r²SCAN predicts that Hf in place of Ni at the interface of NiSi(101) on Si(111) (1.95×10¹⁴ per cm²) (remark: another sort of site lies lower; a lone dopant may differ; an idealized interface; this method failed its lab check) has a relative energy when substituting for Si in the bulk-like region of Si (main interface site = 0) of 3.30 eV, an energy at the Ni site in the second atomic layer of NiSi relative to the main interface site of 0.00 eV, an energy at the Ni site in bulk NiSi relative to the main interface site of 2.11 eV and an energy at the Si site in bulk NiSi relative to the main interface site of 1.24 eV.
HSE predicts that C impurity on the Si site at the Al(001)/Si(001) interface (1.69×10¹⁴/cm²) (remark: the contact is strongly strained; an idealized interface; the same calculation in r2SCAN failed its lab check) has a relative energy when substituting for Si in the bulk-like region of Si (main interface site = 0) of 1.19 eV, a dopant energy on the Si lattice site in the third Si atomic layer from the interface, relative to the primary interface site of 1.02 eV and a relative energy E_rel on a lattice site in the 1st atomic plane of Si (main interface site taken as zero) of 0.00 eV.
HSE predicts that Cl_i at the Ge/Si(001) heterointerface (1.69×10¹⁴/cm²) (remark: another sort of site may lie lower) has an interstitial energy in the silicon interior with respect to the main interface site of 0.03 eV, a ΔE (main interface site → interfacial interstitial site) of 0.00 eV and an interstitial energy in the germanium interior with respect to the main interface site of 0.93 eV.
HSE predicts that indium occupying germanium or silicon sites at the interface of silicon grown on (001)-oriented Si0.75Ge0.25 (1.66×10¹⁴/cm²) (remark: the alloy is an ordered stand-in) has an energy at the Si site in bulk Si0.75Ge0.25 relative to the main interface site of 0.03 eV, an energy difference (Si site in the 3rd atomic plane of Si0.75Ge0.25 minus main interface site) of 0.00 eV, an energy at the Si site in the second atomic layer of Si0.75Ge0.25 relative to the main interface site of 0.01 eV and a relative energy when substituting for Si in the bulk-like region of Si (main interface site = 0) of 0.19 eV.